First-principles data

Within r²SCAN+rVV10, Rb2ThI4Br2 (space group C2/m) is found to have an electron DOS mass m_de of 4.4 m_0, a conduction-band effective DOS at 300 K of 2.3e+20 per cm³, an energy separation between the two lowest conduction bands of 0.00 eV, a hole effective mass of 1.2 m_0, a density of states effective mass of holes of 2.1 m_0 and a N_v at 300 K of 7.7e+19 per cm³.